Within HISS, Ta₂W₂SSe₇ (space group P3m1) is found to have an average DOS within approximately ±0.4 eV of the Fermi level of 0.288 states/eV per atom.
MoPt5 (space group P2/m) was studied in DFT-HSE06, where its average DOS within approximately ±0.4 eV of the Fermi level equals 0.771 states/eV per atom.
Al-site Rh (site 2 of 2) in D022 VAl₃ (space group I4/mmm) (1 out of 27) was studied in MS1, where its average DOS within approximately ±0.4 eV of the Fermi level equals 0.472 states/eV per atom.
Within DFT-PBEsol, Nb₃C (space group Pmmn) is found to have an average DOS within approximately ±0.4 eV of the Fermi level of 0.573 states/eV per atom.
Within r²SCAN+rVV10, a neutral O interstitial in Mg₁₄SiSb (space group P-6m2) (periodic cell with 32 atoms) is found to have an average DOS within approximately ±0.4 eV of the Fermi level of 0.320 states/eV per atom.
TiMo₂TaS₈ (space group P-6m2) was studied in WC, where its average DOS within approximately ±0.4 eV of the Fermi level equals 0.297 states/eV per atom.
A neutral N vacancy (site 1 of 4) in Zr₃Nb₂CN₄ (space group Cm) (periodic cell with 30 atoms) was studied in HISS, where its average DOS within approximately ±0.4 eV of the Fermi level equals 0.288 states/eV per atom.
Within DFT-r2SCAN, N-site Cl in TaMoN (space group P4/nmm) (1 out of 8) is found to have an average DOS within approximately ±0.4 eV of the Fermi level of 0.310 states/eV per atom.